Calculations on LaOCl on MoO3 with r2SCAN+rVV10 yield an interface dipole of -0.0127 eV.